[DFT-HSE06] melt-quenched amorphous YO (atomic ratio Y:O = 40:60), Si replacing Y (Si_Y), site-averaged (remark: this method failed its lab check; a learned potential made the glass; the carrier often lies away from the defect): (+1/0) thermodynamic transition level above the valence band edge = 4.51 eV, donor ionization energy (+1/0) = 0.72 eV, acceptor ionization energy (0/−1) = 3.94 eV, (0/−1) thermodynamic transition level below the conduction band edge = 1.29 eV